First-principles data

compound  symmetry  method  remark  result
PbNiC2O6  R-3m  r²SCAN  -  conventional cell volume (hexagonal axes, 30 atoms) 344.2 Å³
MgLa2PtO6  P21/c  PBEsol  -  conventional cell volume (Z = 2) 246.2 Å³
Ag2CuIn  Pmmm, #47  PET-OMat-S (machine-learned potential)  doubtful  conventional cell volume (4 atoms) 69.85 Å³
312 MAX phase Hf3SnC2  -  r²SCAN  -  conventional cell volume (Z = 2) 188.6 Å³
Ta2VTiC2  P3m1, #156  r²SCAN  -  conventional cell volume 77.28 Å³; number of formula units Z 1
Cu2Br13  P-1, #2  r²SCAN+rVV10  -  conventional cell volume (Z = 1) 458.6 Å³
Bi4Ge3O12  I-43d  r²SCAN  -  conventional cell volume (Z = 4) 1172 Å³
V2NbMo2C5  I4/mmm  PBE  -  conventional cell volume (Z = 2) 201.8 Å³; volume per atom 10.09 Å³
ZrNbCN  R3m  LAK  -  conventional cell volume (hexagonal axes) 145.9 Å³; number of formula units Z 3
Al3VO6  R-3, #148  r²SCAN  -  conventional cell volume (hexagonal axes, 60 atoms) 531.6 Å³
Ba2SrHf2SnO9  P-3m1, #164  r²SCAN  -  conventional cell volume (Z = 1) 212.8 Å³
Cs3NaMoWO8  P3m1  r²SCAN  -  conventional cell volume 287.9 Å³; number of formula units Z 1
PdGaO2  R-3m, #166  SevenNet-0 (machine-learned potential)  -  conventional cell volume (hexagonal axes, Z = 3) 140.4 Å³
Eu3Ni7B2  P-6m2, #187  PBE+U  -  conventional cell volume 176.4 Å³; number of atoms in the cell 12; volume per atom 14.70 Å³
Cr2Pt  Fd-3m, #227  r²SCAN  -  conventional cell volume 299.7 Å³; number of atoms in the cell 24; volume per atom 12.49 Å³
Sr2ErRuO6  P2_1/c, #14  r²SCAN  -  conventional cell volume (20 atoms) 269.8 Å³